Computed values

## Bi$_{2}$MnHo$_{6}$ (space group P-62m)
r²SCAN+rVV10 results
shear modulus: 36.0 GPa
Young's modulus: 90.1 GPa
Poisson ratio: 0.25
density: 9.74 g/cm³
hydrostatic bulk modulus: 59.2 GPa
universal anisotropy index: 0.35

## Mn$_{6}$SiPo$_{4}$ (space group I4/mmm)
r²SCAN+rVV10 results
shear modulus: 17 GPa
Young's modulus: 42 GPa

## TaHfBa$_{2}$KO$_{7}$ (space group P4/mmm)
r2SCAN results
shear modulus: 65 GPa
Young's modulus: 166 GPa

## PdMnHf$_{2}$ (space group P4/mmm)
r2SCAN results
shear modulus: 63.8 GPa
Young's modulus: 170 GPa
Poisson ratio: 0.33
density: 12.8 g/cm³
hydrostatic bulk modulus: 170 GPa
universal anisotropy index: 0.22

## FeMnV$_{2}$ (space group Fm-3m)
r2SCAN results
shear modulus: 95 GPa
Young's modulus: 223 GPa

## Be$_{2}$GeSiN$_{4}$ (space group Pc)
r2SCAN results
shear modulus: 171 GPa
Young's modulus: 409 GPa

## GaZn$_{2}$AgSe$_{4}$ (space group I-42m)
r2SCAN results
shear modulus: 24 GPa
Young's modulus: 63 GPa

## columbite-type V$_{2}$NiO$_{6}$
r²SCAN+U results
shear modulus: 75 GPa
Young's modulus: 196 GPa

## Bi$_{9}$Pb$_{8}$Te$_{9}$ (space group Imm2)
r²SCAN+rVV10 results
shear modulus: 18 GPa
Young's modulus: 47 GPa

## PdRh$_{4}$Y$_{5}$ (space group P4/mmm)
r2SCAN results
shear modulus: 32.7 GPa
Young's modulus: 89.3 GPa
Poisson ratio: 0.37
density: 7.90 g/cm³
hydrostatic bulk modulus: 112 GPa
universal anisotropy index: 0.07

## GaPdMn$_{2}$ (space group I4/mmm)
r2SCAN results
shear modulus: 30 GPa
Young's modulus: 83 GPa

## RhLaBa$_{2}$ (space group P4/nmm)
r2SCAN results
shear modulus: 10.0 GPa
Young's modulus: 25.4 GPa
Poisson ratio: 0.27
density: 4.93 g/cm³
hydrostatic bulk modulus: 17.8 GPa
universal anisotropy index: 0.40